Simulation summary

* K3CeCu2Cl9 in C2/m: r²SCAN+rVV10 DOS at E_F 0.45 per eV per atom
* K6TaAs4 in P63mc: r²SCAN+rVV10 DOS at E_F 0.86 per eV per atom
* Sc4Co2RuSn in R-3m: r²SCAN DOS at E_F 0.26 per eV per atom
* Nb3ZnC2 in P63/mmc: r²SCAN DOS at E_F 0.37 per eV per atom
* Hf2NbRu3 in P4/mmm: r²SCAN DOS at E_F 0.57 per eV per atom
* VMoN2 in P63/mmc: r²SCAN DOS at E_F 0.36 per eV per atom
* Rb3U3SnSe8 in R-3m: r²SCAN+rVV10 DOS at E_F 0.29 per eV per atom
* Sc6CoAl3 in P21/m: r²SCAN DOS at E_F 0.65 per eV per atom
* MgZn5 in P6/mmm: r²SCAN DOS at E_F 0.30 per eV per atom
* Mg3Rh3Sb in R-3m: r²SCAN DOS at E_F 0.46 per eV per atom
* Sc4InSbO in Cmcm: r²SCAN DOS at E_F 0.53 per eV per atom
* Ta2Nb in I4/mmm: r²SCAN DOS at E_F 1.30 per eV per atom